Y2FeNi9 (Cmmm, #65) by r²SCAN => DOS at the Fermi level 0.68 per eV per atom
Ba2Au4GeSi3 (P-4m2) by r²SCAN => DOS at the Fermi level 0.42 per eV per atom
CaBi4Cu3O12 (Im-3, #204) by r2SCAN+U => DOS at the Fermi level 0.13 per eV per atom
La8As3Se4S (R-3m) by r2SCAN+rVV10 => DOS at the Fermi level 0.36 per eV per atom
La2RhIr3P4 (P-4m2, #115) by r²SCAN => DOS at the Fermi level 0.50 per eV per atom
Sr2CaGa4 (Immm) by r²SCAN => DOS at the Fermi level 0.55 per eV per atom
Y2IrGe6 (Cmce, #64) by r²SCAN => DOS at the Fermi level 0.21 per eV per atom
ordered SnTe0.2Se0.8 (C2/m, #12) by r2SCAN+rVV10 => DOS at the Fermi level 0.006 per eV per atom
Y3MgPd2 (P4/mmm, #123) by r²SCAN => DOS at the Fermi level 0.71 per eV per atom
Sc5MgGa3 (P63/mcm, #193) by r²SCAN => DOS at the Fermi level 0.54 per eV per atom
Np3HfZr2N6 (C2/m) by r²SCAN => DOS at the Fermi level 0.43 per eV per atom
Au2ZnAl (P4mm, #99) by r²SCAN => DOS at the Fermi level 0.24 per eV per atom
Tl3Mg2SbTe6 (C2/m, #12) by r2SCAN+rVV10 => DOS at the Fermi level 0.49 per eV per atom
NaZn5 (P6/mmm) by r²SCAN => DOS at the Fermi level 0.24 per eV per atom
Fe2As3 (R-3c, #167) by r²SCAN => DOS at the Fermi level 0.13 per eV per atom
Y2VZnN (P4/mmm, #123) by r²SCAN => DOS at the Fermi level 0.29 per eV per atom